PBEsol predicts that ordered Ge0.125Si0.875 (P-4m2, tetragonal) has a min. optical phonon freq. at Γ (imag. as negative) of 101.2 1/cm, a direction-averaged lattice contribution to the thermal conductivity at 300 K of 54.33 W/(m·K), a κ_L perpendicular to c at 300 K of 59.93 W/(m·K), a lattice thermal conductivity parallel to c (300 K) of 43.13 W/(m·K) and a directionally averaged lattice thermal conductivity at 300 K without isotope scattering of 59.05 W/(m·K).
HSE06+SOC gives holes in ThReB4 (Cmmm, orthorhombic) a S at carrier concentration 1e+18 cm⁻³ and T = 900 K of -11 μV/K, a S at carrier concentration 1e+19 cm⁻³ and T = 900 K of -11 μV/K, a S at carrier concentration 1e+20 cm⁻³ and T = 900 K of -11 μV/K and a S at carrier concentration 1e+21 cm⁻³ and T = 900 K of -11 μV/K.